{"compound": "HfTi2N2", "space_group": "Immm, no. 71", "method": "r2SCAN", "stiffness coefficient c11 [GPa]": 420, "stiffness coefficient c12 [GPa]": 99.1, "stiffness coefficient c13 [GPa]": 111, "stiffness coefficient c22 [GPa]": 491, "stiffness coefficient c23 [GPa]": 122, "stiffness coefficient c33 [GPa]": 355}
{"compound": "VB2O4", "space_group": "C2/c, no. 15", "method": "r2SCAN+U", "stiffness coefficient c44 [GPa]": 169, "stiffness coefficient c55 [GPa]": 126, "stiffness coefficient c66 [GPa]": 136, "stiffness coefficient c15 [GPa]": -23.1, "stiffness coefficient c25 [GPa]": 24.4, "stiffness coefficient c35 [GPa]": -32.9}
{"compound": "NaNiIO6", "space_group": "P312, no. 149", "method": "r2SCAN", "stiffness coefficient c11 [GPa]": 235, "stiffness coefficient c12 [GPa]": 86.7, "stiffness coefficient c13 [GPa]": 24.3, "stiffness coefficient c33 [GPa]": 57.4, "stiffness coefficient c44 [GPa]": 20.5, "stiffness coefficient c15 [GPa]": -4.5}
{"compound": "V4MnIr5", "space_group": "P4/mmm, no. 123", "method": "r2SCAN", "stiffness coefficient c11 [GPa]": 460, "stiffness coefficient c12 [GPa]": 111, "stiffness coefficient c13 [GPa]": 211, "stiffness coefficient c33 [GPa]": 405, "stiffness coefficient c44 [GPa]": 153, "stiffness coefficient c66 [GPa]": 77.2}
{"compound": "Hf2Pt2InBi", "space_group": "I-42d, no. 122", "method": "r2SCAN", "stiffness coefficient c11 [GPa]": 209, "stiffness coefficient c12 [GPa]": 105, "stiffness coefficient c13 [GPa]": 103, "stiffness coefficient c33 [GPa]": 206, "stiffness coefficient c44 [GPa]": 67.2, "stiffness coefficient c66 [GPa]": 66.9}
{"compound": "In2Rh3O8", "space_group": "C2/m, no. 12", "method": "r2SCAN", "stiffness coefficient c11 [GPa]": 288, "stiffness coefficient c12 [GPa]": 129, "stiffness coefficient c13 [GPa]": 151, "stiffness coefficient c22 [GPa]": 283, "stiffness coefficient c23 [GPa]": 122, "stiffness coefficient c33 [GPa]": 208}
{"compound": "BaHo2PdO5", "space_group": "P4/mbm, no. 127", "method": "r2SCAN", "stiffness coefficient c11 [GPa]": 226, "stiffness coefficient c12 [GPa]": 127, "stiffness coefficient c13 [GPa]": 89.9, "stiffness coefficient c33 [GPa]": 309, "stiffness coefficient c44 [GPa]": 69.2, "stiffness coefficient c66 [GPa]": 85.1}
{"compound": "BaCrSn2F8", "space_group": "P-1, no. 2", "method": "r2SCAN+U+rVV10", "stiffness coefficient c24 [GPa]": 6.9, "stiffness coefficient c25 [GPa]": -4.7, "stiffness coefficient c26 [GPa]": -4.7, "stiffness coefficient c34 [GPa]": 18.0, "stiffness coefficient c35 [GPa]": 3.5, "stiffness coefficient c36 [GPa]": 5.1}
{"compound": "Sc2Pd3", "space_group": "Cmcm, no. 63", "method": "r2SCAN", "stiffness coefficient c11 [GPa]": 178, "stiffness coefficient c12 [GPa]": 117, "stiffness coefficient c13 [GPa]": 82.4, "stiffness coefficient c22 [GPa]": 181, "stiffness coefficient c23 [GPa]": 95.4, "stiffness coefficient c33 [GPa]": 187}
{"compound": "HfCuGe", "space_group": "Pnma, no. 62", "method": "r2SCAN", "stiffness coefficient c11 [GPa]": 248, "stiffness coefficient c12 [GPa]": 118, "stiffness coefficient c13 [GPa]": 87.3, "stiffness coefficient c22 [GPa]": 240, "stiffness coefficient c23 [GPa]": 127, "stiffness coefficient c33 [GPa]": 231}
{"compound": "C8H8Ag2N6O11Zn", "space_group": "P-1, no. 2", "method": "r2SCAN+rVV10", "stiffness coefficient c11 [GPa]": 44.0, "stiffness coefficient c12 [GPa]": 31.9, "stiffness coefficient c13 [GPa]": 32.6, "stiffness coefficient c22 [GPa]": 64.5, "stiffness coefficient c23 [GPa]": 42.4, "stiffness coefficient c33 [GPa]": 91.4}
{"compound": "LiSb3O8", "space_group": "P21/c, no. 14", "method": "r2SCAN", "stiffness coefficient c46 [GPa]": 31.0}
{"compound": "Ca3Pd3Sn", "space_group": "Cmcm, no. 63", "method": "r2SCAN", "stiffness coefficient c11 [GPa]": 92.5, "stiffness coefficient c12 [GPa]": 51.5, "stiffness coefficient c13 [GPa]": 59.1, "stiffness coefficient c22 [GPa]": 82.2, "stiffness coefficient c23 [GPa]": 41.4, "stiffness coefficient c33 [GPa]": 75.0}
{"compound": "C20H14F4I2N4O2", "space_group": "P-1", "method": "r2SCAN+rVV10", "stiffness coefficient c24 [GPa]": -1.4, "stiffness coefficient c25 [GPa]": 0.6, "stiffness coefficient c26 [GPa]": -0.2, "stiffness coefficient c34 [GPa]": -4.8, "stiffness coefficient c35 [GPa]": -14.1, "stiffness coefficient c36 [GPa]": 4.8}
{"compound": "CuNiF4", "space_group": "P21/c, no. 14", "method": "r2SCAN+U", "stiffness coefficient c44 [GPa]": 46.4, "stiffness coefficient c55 [GPa]": 34.1, "stiffness coefficient c66 [GPa]": 83.9, "stiffness coefficient c15 [GPa]": 14.6, "stiffness coefficient c25 [GPa]": -4.3, "stiffness coefficient c35 [GPa]": 15.7}
{"compound": "Hf6RhIn2", "space_group": "P-62m, no. 189", "method": "r2SCAN", "stiffness coefficient c11 [GPa]": 186, "stiffness coefficient c12 [GPa]": 103, "stiffness coefficient c13 [GPa]": 82.4, "stiffness coefficient c33 [GPa]": 181, "stiffness coefficient c44 [GPa]": 76.1}
{"compound": "Mg4NiAg3", "space_group": "P4/mmm, no. 123", "method": "r2SCAN", "stiffness coefficient c11 [GPa]": 102, "stiffness coefficient c12 [GPa]": 60.8, "stiffness coefficient c13 [GPa]": 68.4, "stiffness coefficient c33 [GPa]": 86.4, "stiffness coefficient c44 [GPa]": 59.2, "stiffness coefficient c66 [GPa]": 51.2}
{"compound": "Ba7Sr5", "space_group": "C2/m", "method": "r2SCAN", "stiffness coefficient c11 [GPa]": 12.9, "stiffness coefficient c12 [GPa]": 7.7, "stiffness coefficient c13 [GPa]": 7.8, "stiffness coefficient c22 [GPa]": 20.3, "stiffness coefficient c23 [GPa]": 0.1, "stiffness coefficient c33 [GPa]": 20.0}
{"compound": "ZrNiIr", "space_group": "P63/mmc, no. 194", "method": "r2SCAN", "stiffness coefficient c11 [GPa]": 323, "stiffness coefficient c12 [GPa]": 217, "stiffness coefficient c13 [GPa]": 125, "stiffness coefficient c33 [GPa]": 414, "stiffness coefficient c44 [GPa]": 64.7}
{"compound": "Ba6PdPt2Ag", "space_group": "R3, no. 146", "method": "r2SCAN", "stiffness coefficient c15 [GPa]": -0.9}
{"compound": "Ca3YV4O12", "space_group": "Pm, no. 6", "method": "r2SCAN+U", "stiffness coefficient c11 [GPa]": 318, "stiffness coefficient c12 [GPa]": 119, "stiffness coefficient c13 [GPa]": 150, "stiffness coefficient c22 [GPa]": 329, "stiffness coefficient c23 [GPa]": 122, "stiffness coefficient c33 [GPa]": 318}
{"compound": "PtAlTaO6", "space_group": "P42nm, no. 102", "method": "r2SCAN", "stiffness coefficient c11 [GPa]": 317, "stiffness coefficient c12 [GPa]": 235, "stiffness coefficient c13 [GPa]": 167, "stiffness coefficient c33 [GPa]": 465, "stiffness coefficient c44 [GPa]": 115, "stiffness coefficient c66 [GPa]": 231}
{"compound": "Ti3VC2Sb2", "space_group": "P3m1, no. 156", "method": "r2SCAN", "stiffness coefficient c11 [GPa]": 244, "stiffness coefficient c12 [GPa]": 133, "stiffness coefficient c13 [GPa]": 87.6, "stiffness coefficient c33 [GPa]": 268, "stiffness coefficient c44 [GPa]": 101, "stiffness coefficient c14 [GPa]": 1.7}
{"compound": "V4C3", "space_group": "Cmmm, no. 65", "method": "r2SCAN", "stiffness coefficient c44 [GPa]": 149, "stiffness coefficient c55 [GPa]": 207, "stiffness coefficient c66 [GPa]": 139}